DFT results

MgHgTeSe [R3m] was studied in r²SCAN+rVV10, where its density equals 5.88 g/cm³, its energy above competing phases equals 98 meV/atom and its cohesive energy equals 2.66 eV/atom.
Within r²SCAN+rVV10 with HSE06 band edges, Fm-3m Cu(100) on F-43m ZnSe(100) (remark: this method failed a lab check: a barrier's change between two metals on one substrate) is found to have an electron barrier of 1.45 eV and a hole barrier of 0.90 eV. In experiments on Cu on ZnSe, the Schottky barrier for electrons is 1.1 eV (300 K, n-type; average where reported values spread).
Within DFT-r2SCAN, electron self-trapping in Ta$_2$RuPtSn$_2$ [I$\bar{4}$2d] (remark: no self-trapped carrier was found) is found to have a trapping energy of 0.00 eV.
YSnSe [I4/mmm] was studied in r²SCAN+rVV10, where its resistivity times mean free path along worst axis equals 105 ×10⁻¹⁶ Ω m².
Within DFT-r2SCAN, MgZn$_7$O$_8$ [P3m1] is found to have a rms displacement at 298 K (Mg, c) of 0.087 Å, a rms displacement at 298 K (Mg, perpendicular to c) of 0.081 Å, a rms displacement at 298 K (Zn, c) of 0.089 Å, a rms displacement at 298 K (Zn, perpendicular to c) of 0.085 Å, a rms displacement at 298 K (O, c) of 0.086 Å and a rms displacement at 298 K (O, perpendicular to c) of 0.083 Å.
Cu$_2$TiS$_3$ [P2$_1$/m] was studied in r²SCAN+rVV10 shifted to the HSE06 gap, where its refractive index at 589 nm (along b) equals 3.00, its refractive index at 589 nm (at 35° from a) equals 3.06 and its refractive index at 589 nm (at 43° from c) equals 4.27.
Within r²SCAN+rVV10, PbSn$_4$O$_9$ [C2] is found to have a formation energy of -1.7 eV/atom.
Al2Si2O7 [C2/c] was studied in DFT-r2SCAN, where its computed least direct gap equals 6.07 eV.